r²SCAN predicts that dizirconium silicide (Zr2Si) [I4/mcm] has a DOS near E_F (about ±0.2 eV) of 0.463 states/eV per atom, a Hill shear modulus of 96.67 GPa, an aggregate Young's modulus Y (VRH) of 233.0 GPa, an elastic stiffness c11 of 242.2 GPa, an elastic stiffness c12 of 74.55 GPa and an elastic stiffness c13 of 74.76 GPa. r2SCAN+SOC predicts that Ta3Zr2CN4 [P3m1] (on the lattice of Ta3Nb2CN4) has a DOS near E_F (about ±0.2 eV) of 0.460 states/eV per atom. r²SCAN predicts that Sr2MgHg3 [Cm] has a DOS near E_F (about ±0.2 eV) of 0.663 states/eV per atom, a Hill shear modulus of 11.40 GPa, an aggregate Young's modulus Y (VRH) of 30.90 GPa, a Poisson's ratio from the Hill-averaged bulk and shear moduli of 0.355, a v_L (polycrystal) of 2.559 km/s and a transverse acoustic velocity v_T in polycrystalline form of 1.212 km/s. GGA-PBEsol predicts that the (11-20) face of Al2Co3Ti2 [R3m] (thickness t = 6.9 Å) (remark: doubtful: the cells may differ in a second way, such as a distortion that only some of them made, so their differences needn't come from the stated change) has a DOS near E_F (about ±0.2 eV) of 0.989 states/eV per atom. r2SCAN+SOC gives In2Cu2B [Immm] a DOS near E_F (about ±0.2 eV) of 0.341 states/eV per atom. GGA-PBEsol gives Fe2MnSi [Fm-3m] (+2.4% [110]/[001] shear strain) a DOS near E_F (about ±0.2 eV) of 0.996 states/eV per atom, a mean magnitude of the group velocity on the Fermi surface of 1.338 10⁵ m/s, a spin polarization near the Fermi level of 98.09 %, a largest on-site spin moment of 2.405 Bohr magnetons, an elastic strain energy of 3.507 meV atom⁻¹ and a shearing stress (τ) of 4.452 GPa. HSEsol predicts that the (11-20) face of In4Ag2Au3 [P3m1] (thickness t = 9.0 Å) (remark: doubtful) has a DOS near E_F (about ±0.2 eV) of 0.380 states/eV per atom. r2SCAN+SOC predicts that HgCu2GeS2Te2 [Fmm2] ((010) plane strained biaxially by +1.6%) has a DOS near E_F (about ±0.2 eV) of 0.076 states/eV per atom, an elastic strain energy of 4.163 meV atom⁻¹ and a mean in-plane normal stress in the tension-positive convention of 1.687 GPa. LDA gives PtRb4As2 [R-3m] (1.5 GPa) a DOS near E_F (about ±0.2 eV) of 0.826 states/eV per atom. GGA-PBEsol gives the (001) face of TaSc8 [I4/mmm] (thickness t = 4.5 Å) a DOS near E_F (about ±0.2 eV) of 2.029 states/eV per atom. GGA-PBEsol predicts that Ta2Ru5Co [P4/mmm] (-1.5% biaxial strain in the (100) plane) has a DOS near E_F (about ±0.2 eV) of 1.116 states/eV per atom, an elastic strain energy of 8.130 meV atom⁻¹ and a mean in-plane normal stress in the tension-positive convention of -6.056 GPa. vdW-DF-cx predicts that NiIn4Cu2 [I4/mmm] has a DOS near E_F (about ±0.2 eV) of 0.323 states/eV per atom.